DFT results

compound; symmetry; theory; ρλ product along the least favorable axis [×10⁻¹⁶ Ω m²]; charge-current spin polarization P_j [%]
Na3Pu2HfSe6; C2/m; r2SCAN+rVV10; 390; 100